Computed values

Within DFT (r2SCAN), CdBe$_2$Se$_3$ [Fdd2, orthorhombic] is found to have a vibrational free energy (50 K) of 45 meV/atom, a vibrational free energy (100 K) of 41 meV/atom, a vibrational free energy (200 K) of 25 meV/atom, a vibrational free energy (298 K) of 0.0 meV/atom, a vibrational free energy (600 K) of -118 meV/atom and a vibrational free energy (1000 K) of -331 meV/atom. ZnGaAsS [R3m] was studied in DFT (r2SCAN), where its vibrational free energy (50 K) equals 36 meV/atom, its vibrational free energy (100 K) equals 32 meV/atom, its vibrational free energy (200 K) equals 15 meV/atom, its vibrational free energy (298 K) equals -12 meV/atom, its vibrational free energy (600 K) equals -138 meV/atom and its vibrational free energy (1000 K) equals -364 meV/atom.